We ran r2SCAN+U on Ba2 Ca1 Cr1 O6 (Ima2) and found that its calculated density is 4.73 g/cm^3 and its energy relative to the most stable decomposition products is 51 meV per atom.
We ran r2SCAN on Co2 Fe1 N1 Ni1 (P4/mmm) and found that its V_zz at the Ni nucleus is 1.91 ×10²¹ V/m², its asymmetry parameter of the electric field gradient at Ni is 0.00, its magnitude of the Ni quadrupole coupling constant is 7.50 MHz, its highest NQR transition frequency for Ni is 3.75 MHz, its V_zz at the N nucleus is 0.46 ×10²¹ V/m² and its asymmetry parameter of the electric field gradient at N is 0.00.